With RPBE, we obtain for WAl3 [I4/mmm, no. 139] a volume of the conventional unit cell of 122.7 Å³ and a number of atoms in the cell of 8.
With r²SCAN, we obtain for LiNbIrGa [F-43m, no. 216] a volume of the conventional unit cell of 229.9 Å³ and a number of atoms in the cell of 16.
With r²SCAN+rVV10, we obtain for Ca6PdSi2 [P-62m, no. 189] a volume of the conventional unit cell of 244.9 Å³, a number of atoms in the cell of 9 and a volume per atom of 27.21 Å³.
Calculations on LiHf2Cl6 [P-31m, no. 162] with GGA-PBEsol yield a volume of the conventional unit cell (9 atoms) of 188.2 Å³ and a volume per atom of 20.91 Å³.